| Formula | Symmetry | Functional | Result |
|---|---|---|---|
| WTa₂B₂ | P4/mbm | r2SCAN | unit cell volume 121.6 Å³; number of atoms in the cell 10 |
| Ta₃InN₆ | P2₁/m | r2SCAN | unit cell volume 212.6 Å³; number of formula units Z 2; volume per atom 10.63 Å³ |